Calculated properties

Compound; Functional; Work of separation W_sep [J m⁻²]; Shortest film–substrate distance [Å]; ΔΦ (PtCoO2 relative to NiSi) [eV]
delafossite PtCoO2(0001)/orthorhombic NiSi(111); r²SCAN+rVV10; 5.70; 2.23; 0.388